DFT results

Ba4MgScRuMoO12 (Pmmn, orthorhombic) by r²SCAN+U+rVV10 → volume of the unit cell 530.4 Å³, number of atoms in the cell 40
ReFeNi2 (Pmmm) by DFT-PBEsol (remark: not the ground state) → volume of the unit cell 46.25 Å³, number of formula units Z 1, volume per atom 11.56 Å³
SnGeF4 (P2/c) by optB86b-vdW → cell volume V 201.6 Å³, number of formula units Z 2
ordered Hf0.5Ti0.5O2 (Pnc2, orthorhombic) by DFT-PBE → volume of the conventional unit cell 139.4 Å³, number of atoms in the cell 12
C3H2CuN7 (P21/c, monoclinic) by r²SCAN+rVV10 → unit-cell volume (52 atoms) 512.2 Å³
ZrAuCuZn (F-43m, cubic) by DFT-r2SCAN → cell volume V 261.0 Å³, number of formula units Z 4
HF·H2O (P3, trigonal) by r²SCAN+rVV10 → unit cell volume 114.9 Å³, number of atoms in the cell 15
CaSnO3 (R-3) by DFT-PBE → volume of the conventional unit cell (hexagonal axes, 30 atoms) 413.6 Å³, volume per atom 13.79 Å³